DFT results

Formula  Symmetry  Method  Result
LiBiO3 (lithium bismuthate)  R-3, rhombohedral  PBEsol  volume of the unit cell (hexagonal axes, 30 atoms) 373.4 Å³; volume per atom 12.45 Å³
Co3Ga2Sn2  R-3m, rhombohedral  r2SCAN  cell volume (hexagonal axes, 21 atoms) 309.0 Å³; volume per atom 14.71 Å³